{"compound": "ZnGaAlTe₃Se", "space_group": "P1, triclinic", "method": "r2SCAN+rVV10", "energy above hull [meV/atom]": 27, "cohesive energy [eV/atom]": 3.25, "density [g/cm³]": 5.17, "formation energy with spin-orbit coupling [eV/atom]": -0.571}